DFT results

TiN (titanium nitride) / the RPA on formation and cohesion (on PBEsol's orbitals) / RPA atomization energy per atom 6.34 eV per atom [measured: cohesive energy 6.6 eV per atom (NaCl type)]